Computed values

SrPb(CN$_{2}$)Cl$_{2}$ (space group Cm) by HSE06 -> calculated least direct gap 4.02 eV, calculated band gap with spin-orbit coupling 3.48 eV, calculated least direct gap with spin-orbit coupling 3.53 eV
chromium uranium molybdenum oxide (CrUMoO$_{6}$) (space group P$\bar{3}$1c) by HSE06 -> calculated least direct gap 1.76 eV
SrLaNb$_{2}$O$_{3}$N$_{3}$ (space group P1) by HSE06 -> calculated least direct gap 2.92 eV, calculated band gap with spin-orbit coupling 2.81 eV, density 6.29 g/cm³, energy above competing phases 17 meV/atom
magnesium tin molybdenum oxide (MgSnMoO$_{6}$) (space group P4$_{2}$nm) by HSE06 -> calculated least direct gap 2.50 eV, calculated band gap with spin-orbit coupling 2.50 eV, calculated least direct gap with spin-orbit coupling 2.50 eV